Simulation summary

With r²SCAN+rVV10, we obtain for amorphous Bi$_{29.1}$Pb$_{13.7}$O$_{57.3}$ (remark: a learned potential made the glass; the cells have voids; this method failed its lab check; its conductivities tend to be low) a k$_{AF}$ (T = 100 K) of 0.213 W/m·K, a k$_{AF}$ (T = 150 K) of 0.276 W/m·K, a k$_{AF}$ (T = 200 K) of 0.320 W/m·K, a k$_{AF}$ (T = 250 K) of 0.350 W/m·K, a k$_{AF}$ (T = 400 K) of 0.394 W/m·K and a k$_{AF}$ (T = 500 K) of 0.406 W/m·K.
With r²SCAN, we obtain for trigonal CdZn$_2$SeTe$_2$ (space group P3m1) a mean atomic volume of 28.7 A^3/atom.
Calculations on CaPt2Al4 (space group Pnma) with r²SCAN yield a resistivity–mean free path product along the worst axis of 53.5 ×10⁻¹⁶ Ω m².
Calculations on a Tm vacancy in double perovskite Ba$_2$TmNbO$_6$ with r²SCAN with HSE06 band edges yield a number of unpaired electrons outside 4f shells in charge state +3 of 0.00, a number of unpaired electrons outside 4f shells in charge state +2 of 1, a number of unpaired electrons outside 4f shells in charge state +1 of 0.00 and a number of unpaired electrons outside 4f shells in charge state -3 of 0.00.
Calculations on monoclinic Au$_3$Sn$_2$Ge$_2$ (space group C2/m) with PBEsol (remark: doubtful: it relaxed to a cell whose proportions differ from the given one's by over 8%) yield a B$_0$ of 79 GPa.
Calculations on monoclinic Mg$_2$CuSn (space group P2$_1$/m) with r²SCAN yield an elastic constant C$_{46}$ of 8.5 GPa.
With r²SCAN+rVV10, we obtain for amorphous Nb63Ti37 oxide (remark: a learned potential made the glass) a volumetric mass density of 4.293 g/cm³, a Young's modulus E of 83.233 GPa, an average cation CN of 5.579, a mean bond length ⟨d⟩ of 1.947 Å and a formation energy of -2.990 eV per atom.
Calculations on triclinic C$_{15}$H$_{17}$N$_5$S$_2$ (space group P$\bar{1}$) with r²SCAN+rVV10 yield a first-neighbor distance r(H–N) of 1.04 Å, a first-neighbor distance r(C–H) of 1.08 Å, a first-neighbor distance r(C–N) of 1.31 Å, a shortest C–C bond length of 1.38 Å and a first-neighbor distance r(C–S) of 1.67 Å.
Calculations on orthorhombic Ba$_4$AlIr$_2$O$_{10}$ (space group Cmc2$_1$) with r²SCAN yield a mean atomic volume of 14.6 A^3/atom.
Calculations on rhombohedral Ga$_7$S$_{10}$ (space group R32) with r²SCAN (remark: signs depend on the cell's orientation) yield a frequency-doubling coefficient d$_{11}$ of -3.39 pm/V.
Calculations on monoclinic Pb$_2$O$_3$ (space group P2$_1$/c) (under 8 GPa pressure) with r²SCAN+SOC yield a calculated bandgap energy of 1.38 eV.
Calculations on the (100) surface of PtPd5 (space group C2/m) (6.7 Å film) with PBEsol yield a specific surface energy of 1.75 J/m^2.